First-principles data

trigonal Nb$_2$CTeSe (P3m1) by r2SCAN+rVV10 -> unit cell volume (Z = 1) 92.50 Å³
tetragonal Zn$_2$HgPt$_3$ (P4/mmm) by r2SCAN -> unit cell volume (Z = 1) 91.80 Å³, volume per atom 15.30 Å³
Zr5Fe4Ir (P4/mmm) by r2SCAN -> volume of the conventional unit cell (10 atoms) 169.0 Å³
cubic In$_2$SbAs (F$\bar{4}$3m) by PBEsol -> unit-cell volume 1992 Å³, number of atoms in the cell 64
Ta4NbVN6 (P3) by r2SCAN -> unit-cell volume 133.0 Å³, number of atoms in the cell 12
triclinic GaFeY$_4$ (P$\bar{1}$) by r2SCAN -> volume of the unit cell 316.0 Å³, number of formula units Z 2
BaSrCl4 (R-3m) by r2SCAN -> unit cell volume (hexagonal axes, 18 atoms) 552.9 Å³
orthorhombic AlAu$_6$Mg$_5$ (Immm) by r2SCAN -> unit-cell volume 413.8 Å³, number of atoms in the cell 24
hexagonal SiC (P$\bar{6}$m2) by PW91 -> unit cell volume 18.37 Å³, number of atoms in the cell 2
low-cristobalite GaPO$_4$ by MACE-MPA-0 (machine-learned potential) -> unit cell volume 373.2 Å³, number of atoms in the cell 24
TaRu3Al2 (P4/mmm) by PBEsol -> cell volume (6 atoms) 84.17 Å³, volume per atom 14.03 Å³
hexagonal Fe$_8$MgThB$_2$ (P6/mmm) by r2SCAN -> unit cell volume (12 atoms) 157.6 Å³